Within B3LYP, PbCd15Se16 in Im-3m is found to have a unit cell volume of 1579 Å³, a number of formula units Z of 2 and a volume per atom of 24.67 Å³.
Within PET-MAD-S 1.6+D3(BJ) (machine-learned potential), Ag2HgGeSSe3 in Cm is found to have a cell volume V (16 atoms) of 401.1 Å³.
KAuF6 in R-3m was studied in CAM-B3LYP, where its volume of the conventional unit cell (hexagonal axes) equals 371.1 Å³ and its number of atoms in the cell equals 24.
Within PET-OMAD-S (machine-learned potential), NbO in Pm-3m is found to have a volume of the unit cell (6 atoms) of 73.73 Å³.
ordered Ge1.25Si1.75C in Pm was studied in DFT-PBEsol, where its cell volume equals 246.0 Å³ and its number of atoms in the cell equals 16.
Within DFT (r2SCAN), ZnIn2SnP4 in I-42m is found to have a unit cell volume of 386.6 Å³, a number of atoms in the cell of 16 and a volume per atom of 24.16 Å³.
HfV in P-6m2 was studied in rVV10, where its unit cell volume equals 37.49 Å³, its number of formula units Z equals 1 and its volume per atom equals 18.75 Å³.
Within r2SCAN+rVV10, CaCuSb in P6_3/mmc is found to have a unit cell volume of 137.9 Å³, a number of atoms in the cell of 6 and a volume per atom of 22.98 Å³.
NbAl2 in Fm-3m was studied in DFT (r2SCAN), where its unit cell volume equals 241.4 Å³ and its number of formula units Z equals 4.
SrAu2P in I-4m2 was studied in SevenNet-0 (machine-learned potential), where its volume of the conventional unit cell (8 atoms) equals 194.2 Å³.
Ra6Sr7H26 in C2/m was studied in DFT (r2SCAN), where its cell volume equals 1470 Å³, its number of formula units Z equals 2 and its volume per atom equals 18.84 Å³.
NbCo3Si4 in R3 was studied in GFN1-xTB (tight binding), where its unit cell volume (hexagonal axes) equals 306.9 Å³ and its number of atoms in the cell equals 24.
CsHfReN4 in R-3m was studied in r2SCAN+rVV10, where its volume of the conventional unit cell (hexagonal axes, Z = 6) equals 921.1 Å³.
Within PET-OMAD-S (machine-learned potential), ZrTiC in R3m is found to have a unit cell volume (hexagonal axes) of 133.7 Å³, a number of atoms in the cell of 9 and a volume per atom of 14.85 Å³.
Within PET-OMATPES (a learned potential that was trained on r2SCAN), at its own relaxed structure and not DFT's, Pd2Al in Pnma is found to have a conventional cell volume of 172.4 Å³ and a number of formula units Z of 4.
ordered Cd0.5Hg0.5S in Pmc2_1 was studied in DFT (r2SCAN), where its cell volume equals 205.8 Å³ and its number of atoms in the cell equals 8.